Computed values

Rb2AgVS4 in Fddd, #70, geometry: r2SCAN-rVV10
functional: HSE06 hybrid DFT
theoretical minimum vertical gap between the valence and conduction bands: 2.48 eV

CsLiNpTe3 in Cmcm, #63
functional: r²SCAN+rVV10
theoretical minimum vertical gap between the valence and conduction bands: 1.00 eV
bandgap calculated with spin–orbit coupling (SOC): 0.81 eV